When interstitial Br in SrAl2O4 (P21) is calculated with r2SCAN, the binding energy of one added Br atom is -2.42 eV, the volume that one added Br atom takes up is 15.4 Å³ and the change of the cell's net moment with one Br atom added is 1 μB.